Computed values

Li2HfMoO6 in R3 / Meep, on r2SCAN+U with the gap of HSE06 / extinction ratio of the wire grid at 248 nm: 49.6 dB / pass-axis transmittance of the wire grid at 248 nm: 41 %